With optB86b-vdW, we obtain for Sc₃CrO₆ [R3̄] a volume of the unit cell (hexagonal axes, 60 atoms) of 679.8 Å³ and a volume per atom of 11.33 Å³.